Simulation summary

r2SCAN+rVV10 predicts that KMgHF2 in #99 has a cell volume V (Z = 3) of 187.3 Å³ and a volume per atom of 12.49 Å³.

MACE-MPA-0 (machine-learned potential) predicts that Zr2Mo5CrN8 in #10 has a unit cell volume (16 atoms) of 167.7 Å³ and a volume per atom of 10.48 Å³.

DFT (r2SCAN) gives HfPtAl in #189 a unit-cell volume of 156.5 Å³ and a number of formula units Z of 3.

DFT (r2SCAN) gives Rb2Zn2O3 in #14 a unit cell volume of 222.6 Å³ and a number of atoms in the cell of 14.